Simulation summary

r²SCAN predicts that LaSc2ZrO (P4/mmm) has a reflectance (450 nm) of 56 %, a reflectance (550 nm) of 60 %, a reflectance (633 nm) of 59 % and a reflectance (650 nm) of 59 %.

r²SCAN predicts that MgHf3Ir4 (R-3m) has a reflectance (450 nm) of 36 %, a reflectance (550 nm) of 40 %, a reflectance (633 nm) of 47 % and a reflectance (650 nm) of 48 %.